Within r²SCAN, Nb4MoGe3 (space group I4/mcm) is found to have a volume of the conventional unit cell (Z = 4) of 521.6 Å³. Within r²SCAN+D4, MgGa5O8 (space group F-43m) is found to have a cell volume of 591.3 Å³, a number of atoms in the cell of 56 and a volume per atom of 10.56 Å³. Mg2SeSO8 (space group Amm2) was studied in PBEsol, where its unit-cell volume (24 atoms) equals 280.3 Å³ and its volume per atom equals 11.68 Å³. Within r²SCAN, KLaZr2O6 (space group P4/mmm) is found to have a unit cell volume of 141.2 Å³ and a number of atoms in the cell of 10.